DFT results

- GdV(PO₄)₂ in C2, monoclinic: r²SCAN+U shifted to the HSE06 gap direct absorption onset at α = 1 μm⁻¹ 4.99 eV, theoretical optical absorption onset relative to E_g 1.52 eV, direct absorption onset at α = 10 μm⁻¹ 5.51 eV, α_direct at λ = 589 nm 0.00 per μm, photovoltaic efficiency limit of a 0.5 μm film from direct optical transitions 0.2 %
- RbHS₂O₇ in P2₁/c, monoclinic: r²SCAN shifted to the HSE06 gap direct absorption onset at α = 1 μm⁻¹ 8.48 eV, theoretical optical absorption onset relative to E_g 1.01 eV, direct absorption onset at α = 10 μm⁻¹ 9.09 eV, α_direct at λ = 589 nm 0.00 per μm, photovoltaic efficiency limit of a 0.5 μm film from direct optical transitions 0.0 %
- C₈H₆Cl₂CuN₂ in C2/m, monoclinic: r²SCAN+rVV10 shifted to the HSE06 gap direct absorption onset at α = 1 μm⁻¹ 2.89 eV, theoretical optical absorption onset relative to E_g 0.10 eV, direct absorption onset at α = 10 μm⁻¹ 2.91 eV, α_direct at λ = 589 nm 0.00 per μm, photovoltaic efficiency limit of a 0.5 μm film from direct optical transitions 3.7 %
- Ba2Mg7H18 in P-1: r²SCAN shifted to the HSE06 gap direct absorption onset at α = 1 μm⁻¹ 5.13 eV, theoretical optical absorption onset relative to E_g 0.24 eV, direct absorption onset at α = 10 μm⁻¹ 5.24 eV, α_direct at λ = 589 nm 0.00 per μm, photovoltaic efficiency limit of a 0.5 μm film from direct optical transitions 0.0 %
- C₁₁H₁₂N₂O₃S in P1̄, triclinic: r²SCAN+rVV10 shifted to the HSE06 gap direct absorption onset at α = 1 μm⁻¹ 3.75 eV, theoretical optical absorption onset relative to E_g 0.09 eV, direct absorption onset at α = 10 μm⁻¹ 4.25 eV, α_direct at λ = 589 nm 0.00 per μm, photovoltaic efficiency limit of a 0.5 μm film from direct optical transitions 0.3 %
- RbTl₃Br₄ in Cmmm, orthorhombic: r²SCAN+rVV10 shifted to the HSE06 gap direct absorption onset at α = 1 μm⁻¹ 3.18 eV, theoretical optical absorption onset relative to E_g 0.09 eV, direct absorption onset at α = 10 μm⁻¹ 4.03 eV, α_direct at λ = 589 nm 0.00 per μm, photovoltaic efficiency limit of a 0.5 μm film from direct optical transitions 2.8 %
- La₃YFe₄O₁₂ in Pm, monoclinic: r²SCAN+U shifted to the HSE06 gap direct absorption onset at α = 1 μm⁻¹ 3.74 eV, theoretical optical absorption onset relative to E_g 0.10 eV, direct absorption onset at α = 10 μm⁻¹ 3.95 eV, α_direct at λ = 589 nm 0.00 per μm, photovoltaic efficiency limit of a 0.5 μm film from direct optical transitions 0.5 %
- LaHfNbO₆ in P3̄1c, trigonal: r²SCAN shifted to the HSE06 gap direct absorption onset at α = 1 μm⁻¹ 5.54 eV, theoretical optical absorption onset relative to E_g 0.15 eV, direct absorption onset at α = 10 μm⁻¹ 5.64 eV, α_direct at λ = 589 nm 0.00 per μm, photovoltaic efficiency limit of a 0.5 μm film from direct optical transitions 0.0 %